According to r2SCAN+rVV10, C₂H₅N₃NaO₄PS (P1̄, No. 2) has an O–H nearest-neighbor distance of 0.97 angstrom, a N–H nearest-neighbor distance of 1.03 angstrom, a C–O nearest-neighbor distance of 1.24 angstrom, a P–O nearest-neighbor distance of 1.51 angstrom, a P–S nearest-neighbor distance of 1.94 angstrom and a Na–O nearest-neighbor distance of 2.31 angstrom.
According to r2SCAN+rVV10, C₁₈H₃₀O₂₄Zn₃ (C2, No. 5) has a H–O nearest-neighbor distance of 0.97 angstrom, a H–C nearest-neighbor distance of 1.08 angstrom, a C–O nearest-neighbor distance of 1.26 angstrom, a NN C–C separation of 1.39 angstrom and a Zn–O nearest-neighbor distance of 2.02 angstrom.
At the r²SCAN level, CaCuAuSi2 (I-4m2) shows a NN Si–Si separation of 2.33 angstrom, an Au–Si nearest-neighbor distance of 2.48 angstrom, a Cu–Si nearest-neighbor distance of 2.48 angstrom and a Ca–Si nearest-neighbor distance of 3.16 angstrom.
At the r²SCAN level, NiSc₅ (C2/m, No. 12) shows a Sc–Ni nearest-neighbor distance of 2.64 angstrom and a NN Sc–Sc separation of 3.07 angstrom.
According to r2SCAN+U, SnFeZnO₄ (P4₁22, No. 91) has a Fe–O nearest-neighbor distance of 1.99 angstrom, a Sn–O nearest-neighbor distance of 2.04 angstrom and a Zn–O nearest-neighbor distance of 2.08 angstrom.
According to r2SCAN+U, U₂RbO₆ (Imma, No. 74) has a U–O nearest-neighbor distance of 2.06 angstrom and a Rb–O nearest-neighbor distance of 3.13 angstrom.
According to r²SCAN, ScNi8P2 (C2/m) has a Ni–P nearest-neighbor distance of 2.13 angstrom and a Sc–P nearest-neighbor distance of 2.81 angstrom.
At the r²SCAN level, MgO (R3̄m, No. 166) shows a Mg–O nearest-neighbor distance of 2.10 angstrom.
At the r²SCAN level, Ir₂SrAs₂ (I4/mmm, No. 139) shows an Ir–As nearest-neighbor distance of 2.46 angstrom and a Sr–As nearest-neighbor distance of 3.32 angstrom.
At the r2SCAN+rVV10 level, Ba₂GeSb₄S₁₀ (P4₂/mbc, No. 135) shows a Ge–S nearest-neighbor distance of 2.21 angstrom, a Sb–S nearest-neighbor distance of 2.45 angstrom and a Ba–S nearest-neighbor distance of 3.26 angstrom.
According to r²SCAN, AuLa₅Ge₂ (I4/mcm, No. 140) has a La–Ge nearest-neighbor distance of 3.03 angstrom and a La–Au nearest-neighbor distance of 3.11 angstrom.
At the r²SCAN level, YNi4 (C2/m) shows a NN Ni–Ni separation of 2.40 angstrom and an Y–Ni nearest-neighbor distance of 2.75 angstrom.
At the r²SCAN level, RbLaTiO4 (P4/nmm) shows a Ti–O nearest-neighbor distance of 1.74 angstrom, a La–O nearest-neighbor distance of 2.34 angstrom and a Rb–O nearest-neighbor distance of 2.78 angstrom.
At the r2SCAN+rVV10 level, C₁₄H₃₂Gd₂O₂₈ (P1̄, No. 2) shows a H–O nearest-neighbor distance of 0.97 angstrom, a H–C nearest-neighbor distance of 1.09 angstrom, a C–O nearest-neighbor distance of 1.25 angstrom and a Gd–O nearest-neighbor distance of 2.33 angstrom.
According to r²SCAN, CuPSe (Pnma, No. 62) has a Cu–P nearest-neighbor distance of 2.19 angstrom and a P–Se nearest-neighbor distance of 2.29 angstrom.
According to r²SCAN, Ga₂Zn₃Mg₂ (C2/m, No. 12) has a Zn–Ga nearest-neighbor distance of 2.51 angstrom and a Mg–Ga nearest-neighbor distance of 2.69 angstrom.
According to r²SCAN, BiIn₂La₅ (I4/mcm, No. 140) has a NN In–In separation of 3.24 angstrom, a La–In nearest-neighbor distance of 3.30 angstrom and a La–Bi nearest-neighbor distance of 3.44 angstrom.
According to r²SCAN, Mg₁₂Sc (I4/mmm, No. 139) has a NN Mg–Mg separation of 2.90 angstrom and a Sc–Mg nearest-neighbor distance of 3.56 angstrom.
At the r2SCAN+rVV10 level, GeSb₄Te₄ (P3̄m1, No. 164) shows a NN Sb–Sb separation of 2.91 angstrom, a Ge–Te nearest-neighbor distance of 2.98 angstrom and a Sb–Te nearest-neighbor distance of 3.00 angstrom.
At the r2SCAN+U level, Sr₂CoCmO₆ (P1̄, No. 2) shows a Co–O nearest-neighbor distance of 1.83 angstrom, a shortest Cm–O bond length of 2.08 angstrom and a Sr–O nearest-neighbor distance of 2.56 angstrom.
According to r2SCAN+rVV10, MoCuTeO₆ (P2₁2₁2, No. 18) has a Mo–O nearest-neighbor distance of 1.71 angstrom, a Te–O nearest-neighbor distance of 1.90 angstrom and a Cu–O nearest-neighbor distance of 1.93 angstrom.
According to r²SCAN, Ba2HoCu4O8 (Cmmm) has a Cu–O nearest-neighbor distance of 1.82 angstrom, a Ho–O nearest-neighbor distance of 2.38 angstrom and a Ba–O nearest-neighbor distance of 2.74 angstrom.
According to r²SCAN, InZnRh₂ (Fm3̄m, No. 225) has a Rh–In nearest-neighbor distance of 2.68 angstrom and a Rh–Zn nearest-neighbor distance of 2.68 angstrom.
According to r2SCAN+rVV10, Y₂LaSb₃ (P3̄m1, No. 164) has an Y–Sb nearest-neighbor distance of 3.11 angstrom and a La–Sb nearest-neighbor distance of 3.23 angstrom.
According to r2SCAN+rVV10, GeAt₂ (R3̄m, No. 166) has a Ge–At nearest-neighbor distance of 3.08 angstrom.
According to r²SCAN, NbRhLi₄O₆ (C2, No. 5) has a Nb–O nearest-neighbor distance of 2.00 angstrom, a Rh–O nearest-neighbor distance of 2.06 angstrom and a Li–O nearest-neighbor distance of 2.08 angstrom.
At the r²SCAN level, Ti2PdZn (I4/mmm) shows a Pd–Zn nearest-neighbor distance of 2.78 angstrom and a NN Ti–Ti separation of 2.78 angstrom.
At the r²SCAN level, Ir₃CoCa₂Ge₄ (P4̄m2, No. 115) shows a Co–Ge nearest-neighbor distance of 2.43 angstrom, an Ir–Ge nearest-neighbor distance of 2.43 angstrom and a Ca–Ge nearest-neighbor distance of 3.18 angstrom.
At the r²SCAN level, Pd4SnB (Cmc21) shows a Pd–B nearest-neighbor distance of 2.01 angstrom and a Pd–Sn nearest-neighbor distance of 2.69 angstrom.
According to r2SCAN+rVV10, Ga₂YbSe₄ (Cccm, No. 66) has a Ga–Se nearest-neighbor distance of 2.40 angstrom and an Yb–Se nearest-neighbor distance of 3.08 angstrom.
According to r²SCAN, Mo2C (Pbcn) has a Mo–C nearest-neighbor distance of 2.09 angstrom.
At the r²SCAN level, AlPtIrMg (F4̄3m, No. 216) shows an Ir–Al nearest-neighbor distance of 2.64 angstrom, a Mg–Ir nearest-neighbor distance of 2.64 angstrom and a Mg–Pt nearest-neighbor distance of 2.64 angstrom.